Computed values

Crystal & Symmetry & Functional & Result \\
\hline
GaVS4 & Pnc2 & PET-OMAD-S (machine-learned potential) & cell volume 205.2 Å³; number of atoms in the cell 12 \\
lithium rhenium sulfide Li2ReS3 & R-3c & MACE-MPA-0 (machine-learned potential) & volume of the unit cell (hexagonal axes, Z = 6) 546.4 Å³; volume per atom 15.18 Å³ \\
lithium silver gallium sulfide LiAgGa2S4 & I-42m & r2SCAN & unit cell volume (16 atoms) 329.4 Å³ \\
Mg4S2SeTe & P4mm & PET-OMat-S (machine-learned potential) & unit cell volume (8 atoms) 169.6 Å³ \\
CdPb3SeTe3 & R3m & r2SCAN+rVV10 & cell volume V (hexagonal axes, 24 atoms) 746.1 Å³ \\
AlSbO4 & P-421m & r2SCAN & unit-cell volume (12 atoms) 122.6 Å³ \\
potassium copper niobium sulfide KCu2NbS4 & Ama2 & r2SCAN & conventional cell volume 754.6 Å³; number of formula units Z 4; volume per atom 23.58 Å³ \\
iron nickel telluride FeNi2Te4 & C2/m & PBEsol & unit cell volume 268.6 Å³; number of atoms in the cell 14 \\